Simulation summary

r2SCAN gives Mo2MnFe5B2 (space group P4/mbm) a mean Bader atomic volume of molybdenum of 13.8 Å3, a mean Bader atomic volume of manganese of 11.1 Å3, a mean Bader atomic volume of iron of 10.6 Å3 and a mean Bader atomic volume of boron of 8.2 Å3. r2SCAN gives Ni$_3$Cu$_3$In$_2$ (space group Pmmm) a mean Bader atomic volume of nickel of 12.6 Å3, a mean Bader atomic volume of copper of 12.4 Å3 and a mean Bader atomic volume of indium of 14.9 Å3. r2SCAN predicts that Sr$_4$Au$_3$Sn (space group Pmm2) has a mean Bader atomic volume of strontium of 21.5 Å3, a mean Bader atomic volume of gold of 39.1 Å3 and a mean Bader atomic volume of tin of 43.3 Å3. r2SCAN+rVV10 predicts that NpSn$_2$S$_4$ (space group Cmmm) has a mean Bader atomic volume of neptunium of 19.2 Å3, a mean Bader atomic volume of tin of 22.5 Å3 and a mean Bader atomic volume of sulfur of 30.5 Å3. r2SCAN predicts that Ti5Fe4In (space group P4/mmm) has a mean Bader atomic volume of titanium of 10.8 Å3, a mean Bader atomic volume of iron of 17.2 Å3 and a mean Bader atomic volume of indium of 24.3 Å3. r2SCAN+rVV10 predicts that Sr2InAlSe5 (space group Cmc21) has a mean Bader atomic volume of strontium of 19.3 Å3, a mean Bader atomic volume of indium of 17.3 Å3, a mean Bader atomic volume of aluminum of 6.2 Å3 and a mean Bader atomic volume of selenium of 34.6 Å3. r2SCAN+U gives CrV$_2$O$_5$ (space group Cc) a mean Bader atomic volume of chromium of 7.7 Å3, a mean Bader atomic volume of vanadium of 7.5 Å3 and a mean Bader atomic volume of oxygen of 11.7 Å3. r2SCAN gives Y$_4$SnC$_2$S (space group P-6m2) a mean Bader atomic volume of yttrium of 15.1 Å3, a mean Bader atomic volume of tin of 38.8 Å3, a mean Bader atomic volume of carbon of 20.8 Å3 and a mean Bader atomic volume of sulfur of 26.7 Å3. r2SCAN+U gives NaZr$_2$VF$_{11}$ (space group C2/m) a mean Bader atomic volume of sodium of 8.4 Å3, a mean Bader atomic volume of zirconium of 9.5 Å3, a mean Bader atomic volume of vanadium of 10.6 Å3 and a mean Bader atomic volume of fluorine of 15.9 Å3. r2SCAN gives CuCdGaS$_3$ (space group Cm) a mean Bader atomic volume of copper of 14.1 Å3, a mean Bader atomic volume of cadmium of 19.8 Å3, a mean Bader atomic volume of gallium of 12.9 Å3 and a mean Bader atomic volume of sulfur of 25.7 Å3. r2SCAN gives Sc2MoNi9 (space group P4/mmm) a mean Bader atomic volume of scandium of 9.3 Å3, a mean Bader atomic volume of molybdenum of 12.9 Å3 and a mean Bader atomic volume of nickel of 12.6 Å3. r2SCAN+rVV10 predicts that UK₄S₅ (space group I4) has a mean Bader atomic volume of potassium of 21.2 Å3, a mean Bader atomic volume of uranium of 18.9 Å3 and a mean Bader atomic volume of sulfur of 35.8 Å3. r2SCAN gives Ba$_3$(BH$_4$)$_3$(BO$_3$) (space group Cmc2$_1$) a mean Bader atomic volume of barium of 25.9 Å3, a mean Bader atomic volume of hydrogen of 11.0 Å3, a mean Bader atomic volume of boron of 3.4 Å3 and a mean Bader atomic volume of oxygen of 17.6 Å3. r2SCAN gives La2MgRuC (space group P4/mmm) a mean Bader atomic volume of lanthanum of 25.2 Å3, a mean Bader atomic volume of magnesium of 23.6 Å3, a mean Bader atomic volume of ruthenium of 28.3 Å3 and a mean Bader atomic volume of carbon of 13.1 Å3. r2SCAN predicts that Mg$_2$In$_6$Sn (space group P-1) has a mean Bader atomic volume of magnesium of 8.1 Å3, a mean Bader atomic volume of indium of 29.7 Å3 and a mean Bader atomic volume of tin of 32.7 Å3. r2SCAN predicts that ZnInF$_5$ (space group C2/c) has a mean Bader atomic volume of zinc of 9.3 Å3, a mean Bader atomic volume of indium of 11.2 Å3 and a mean Bader atomic volume of fluorine of 15.4 Å3.